First-principles data

- gamma-MnS (space group P63mc), spins up-up-down-down: DFT-HSE06 calculated band gap 2.55 eV
- P4N4Cl8 (space group P42/n, tetragonal): r2SCAN+rVV10 electron density of states mass 2.3 m_e, effective density of conduction states at 300 K 8.7e+19 per cm³, distance to the next conduction band 0.00 eV, hole mass 24 m_e, hole density of states mass 15 m_e, effective density of valence states at 300 K 1.4e+21 per cm³
- Sc2Ge (space group Pmma, orthorhombic): DFT-r2SCAN (remark: the magnetic order is undecided) largest atomic moment 0.25 μB, magnetisation 0.02 T, size of the spin polarisation at Fermi level 4 %, lead of parallel spins over the best other order 1 meV per magnetic atom
- Ti4VSe8 (space group C2/m, monoclinic): PET-OMat-S (machine-learned potential) bulk modulus 53 GPa